Computed values

We ran HSE06 on rock salt chromium(III) nitride (remark: in its own antiferromagnetic order) and found that its total magnetic moment is 0.00 μB/formula unit.
We ran r²SCAN on MnPd2Au6 (space group C2/m, monoclinic) and found that its total magnetic moment is 0.00 μB/formula unit.
We ran r²SCAN on ZrAsS (space group Immm, orthorhombic) and found that its total magnetic moment is 0.00 μB/formula unit.
When Hf2VN3 (space group Immm, orthorhombic) is calculated with LDA, the total magnetic moment is 0.00 μB/formula unit.
We ran MS2 on L21 MnPd2Sb and found that its total magnetic moment is 4.42 μB/formula unit.
We ran r²SCAN on AgScIr2O6 (space group Cmmm, orthorhombic) and found that its total magnetic moment is 0.00 μB/formula unit.
When Y2Pd (space group I4/mmm, tetragonal) is calculated with r²SCAN, the total magnetic moment is 1.13 μB/formula unit.
We ran r²SCAN on Rb2AgAlC6 (space group Pmm2) and found that its total magnetic moment is 0.00 μB/formula unit.
When CsTaWN4 (space group P-3m1, trigonal) is calculated with r2SCAN+rVV10, the total magnetic moment is 0.00 μB/formula unit.
We ran r2SCAN+D4 on diarsenic tritelluride (space group R-3c, rhombohedral) and found that its total magnetic moment is 0.00 μB/formula unit.
We ran r²SCAN on NaB3C2N2 (space group P-6, hexagonal) and found that its total magnetic moment is 0.00 μB/formula unit.
When Ag2IrF6 (space group P42/mnm, tetragonal) is calculated with r²SCAN, the total magnetic moment is 0.00 μB/formula unit.
We ran r²SCAN on Sc6Ni16Ge7 (space group Fm-3m, cubic) and found that its total magnetic moment is 0.91 μB/formula unit.
We ran HSE06 on sulvanite copper niobium selenide (space group P-43m, cubic) and found that its total magnetic moment is 0.00 μB/formula unit.
When TiVSTe3 (space group P3m1, trigonal) is calculated with optB86b-vdW (remark: another spin order may be lower), the total magnetic moment is 1.22 μB/formula unit.
We ran r²SCAN on YPt7In2 (space group I4/mmm) and found that its total magnetic moment is 0.00 μB/formula unit.
When YAgO2 (space group R-3m, rhombohedral) is calculated with r²SCAN, the total magnetic moment is 0.00 μB/formula unit.
When Y6Mn2In (space group Immm) is calculated with r²SCAN, the total magnetic moment is 0.00 μB/formula unit.
When Sc2MnFeAu8 (space group I4/mmm) is calculated with LDA (remark: another spin order may be lower), the total magnetic moment is 6.91 μB/formula unit.
We ran r2SCAN+D3(BJ)-ATM on PtV2Te6 (space group C2/m, monoclinic) (remark: other calculations of this phase find no net moment) and found that its total magnetic moment is 3.20 μB/formula unit.
We ran PBEsol on holmium dodecaboride (space group Fm-3m, cubic) (remark: other calculations of this phase find no net moment) and found that its total magnetic moment is 3.62 μB/formula unit.
When Al2ZrS5 (space group C2/c, monoclinic) is calculated with r2SCAN+rVV10, the total magnetic moment is 0.00 μB/formula unit.
When CoRhPd (space group P3m1) is calculated with r²SCAN, the total magnetic moment is 3.26 μB/formula unit.
We ran HSE06 on Ba2MnZn2As2O2 (space group I4/mmm, tetragonal) (remark: other calculations of this phase find no net moment) and found that its total magnetic moment is 4.97 μB/formula unit.
When Na2AuF6 (space group P21/c, monoclinic) is calculated with r²SCAN, the total magnetic moment is 1.00 μB/formula unit.
When Sc10B2Br15 (space group P-1, triclinic) is calculated with r²SCAN, the total magnetic moment is 0.95 μB/formula unit.
When antimony monoiodide (space group C2/m, monoclinic) is calculated with optB86b-vdW, the total magnetic moment is 0.00 μB/formula unit.
When K3AuH5 (space group I4/mcm, tetragonal) is calculated with PBEsol, the total magnetic moment is 0.00 μB/formula unit.
We ran PBEsol on HfFe5 (space group F-43m, cubic) and found that its total magnetic moment is 10.02 μB/formula unit.
We ran r2SCAN+rVV10 on cobalt monoboride (space group F-43m, cubic) and found that its total magnetic moment is 0.00 μB/formula unit.
We ran HSE06 on K2YScSe4 (space group P2/m, monoclinic) and found that its total magnetic moment is 0.00 μB/formula unit.
When rock-salt NbC (space group Fm-3m) is calculated with r2SCAN+rVV10, the total magnetic moment is 0.00 μB/formula unit.